{"formula": "Se", "sg": "Pm-3m", "xc": "DFT-LDA", "unit cell volume [Å³]": 22.30, "number of atoms in the cell": 1}
{"formula": "Ce3CaS4", "sg": "Cmmm", "xc": "GGA-PBEsol", "unit cell volume [Å³]": 354.6, "number of formula units Z": 2, "volume per atom [Å³]": 22.16}
{"formula": "In3PAs2", "sg": "P3m1", "xc": "GFN1-xTB (tight binding)", "unit cell volume (Z = 2) [Å³]": 330.5, "volume per atom [Å³]": 27.54}
{"formula": "orpiment (As2S3)", "sg": "P21/c", "xc": "r2SCAN+rVV10", "unit cell volume (Z = 4) [Å³]": 472.4}
{"formula": "Zn2KRbSb2", "sg": "P-3m1", "xc": "vdW-DF3-opt2", "volume of the conventional unit cell (6 atoms) [Å³]": 188.9}
{"formula": "TiSnPb2O6", "sg": "Pmm2", "xc": "GGA-PBEsol", "volume of the unit cell [Å³]": 131.4, "number of atoms in the cell": 10}
{"formula": "InTe2", "sg": "P-3m1", "xc": "r2SCAN+rVV10", "volume of the conventional unit cell (Z = 1) [Å³]": 90.51}
{"formula": "NbSTe", "sg": "F-43m", "xc": "MACE-MPA-0 (machine-learned potential)", "cell volume (48 atoms) [Å³]": 1257}
{"formula": "SnGaAu2Sr", "sg": "Imm2", "xc": "optB88-vdW", "volume of the unit cell [Å³]": 242.1, "number of atoms in the cell": 10, "volume per atom [Å³]": 24.21}
{"formula": "Zn3Hg2Mg3S8", "sg": "P3m1", "xc": "HSE06 hybrid DFT", "volume of the conventional unit cell [Å³]": 358.9, "number of formula units Z": 1}
{"formula": "L12 Rh3Nb", "xc": "r2SCAN+SOC", "unit-cell volume (Z = 1) [Å³]": 57.82}
{"formula": "W3Ru3Cd", "sg": "Pm", "xc": "r2SCAN meta-GGA", "unit cell volume (70 atoms) [Å³]": 1098}
{"formula": "BaSnHgO2Cl2", "sg": "Cm", "xc": "mBEEF", "unit-cell volume (14 atoms) [Å³]": 339.0, "volume per atom [Å³]": 24.21}
{"formula": "GaHo", "sg": "Pm-3m", "xc": "r2SCAN meta-GGA", "cell volume V (2 atoms) [Å³]": 44.04, "volume per atom [Å³]": 22.02}
{"formula": "AuO", "sg": "P21/c", "xc": "GGA-PBEsol", "volume of the unit cell (8 atoms) [Å³]": 116.1}
{"formula": "cubic TiPbO3", "xc": "MACE-MPA-0+D3(BJ) (machine-learned potential)", "volume of the conventional unit cell [Å³]": 61.61, "number of formula units Z": 1}